DFT results

In4N3P [Cm, No. 8] / r2SCAN-L / unit-cell volume (16 atoms) 287.6 Å³ / volume per atom 17.98 Å³
Al3GaIn3P7 [R3m, No. 160] / HSE / unit-cell volume (hexagonal axes, 42 atoms) 948.4 Å³
STO [R3m, No. 160] / GGA-PBEsol / unit-cell volume (hexagonal axes) 177.4 Å³ / number of formula units Z 3
lithium metagermanate [Cmc21, No. 36] / r²SCAN / unit-cell volume 253.4 Å³ / number of atoms in the cell 24